Calculated properties

Compound; Symmetry; Functional; Result
Ba2P7Cl; P2_1/m, no. 11; DFT-HSE06; unit cell volume (Z = 2) 518.0 Å³
ScZrRh2; Fm-3m, no. 225; DFT-r2SCAN; unit cell volume (Z = 4) 274.6 Å³
zinc-blende ZnS; F-43m, no. 216; Stillinger-Weber (force field); "unit cell volume 158.0 Å³; number of formula units Z 4"
NiTa3Nb2Ru6; P4mm, no. 99; DFT-HSE06; "unit cell volume 181.7 Å³; number of formula units Z 1"
LaAuSO2; P2_1, no. 4; DFT-r2SCAN; "unit cell volume (Z = 2) 203.8 Å³; volume per atom 20.38 Å³"
PbZnS2; R3m; DFT-PBE; "unit cell volume (hexagonal axes) 323.8 Å³; number of atoms in the cell 12; volume per atom 26.99 Å³"
Ti3Ir2NiInAl2; Amm2, no. 38; DFT-PBEsol; "unit cell volume 271.1 Å³; number of atoms in the cell 18"
IrCoPb2; P4/mmm, no. 123; DFT-r2SCAN; "unit cell volume (Z = 1) 76.01 Å³; volume per atom 19.00 Å³"
LuMo5; P4/mmm, no. 123; DFT-HSE06; "unit cell volume 101.1 Å³; number of atoms in the cell 6"
zinc silicon phosphide (ZnSiP2); Pmm2, no. 25; DFT-r2SCAN; "unit cell volume 75.45 Å³; number of atoms in the cell 4; volume per atom 18.86 Å³"
Na3ScCl6; P2_1/c, no. 14; DFT-HSE06; unit cell volume (Z = 2) 482.6 Å³
Hf2TaNb5S12; P1, no. 1; DFT-r2SCAN; "unit cell volume 427.1 Å³; number of atoms in the cell 20"
La8Ga6AlTl; Fmm2, no. 42; DFT-r2SCAN; "unit cell volume (Z = 4) 1853 Å³; volume per atom 28.96 Å³"
CuMn2InS4; I-42m, no. 121; DFT-r2SCAN; "unit cell volume 339.3 Å³; number of atoms in the cell 16"
niobium(V) oxide (Nb2O5); Pmmn, no. 59; LAK; unit cell volume (14 atoms) 206.0 Å³
RbK2Br3; P1, no. 1; DFT-HSE06; "unit cell volume 467.9 Å³; number of formula units Z 2"